PET-OMat-S+D3(BJ) (machine-learned potential) gives Cd4S2TeSe in I-4 a unit cell volume of 451.6 Å³ and a number of formula units Z of 2.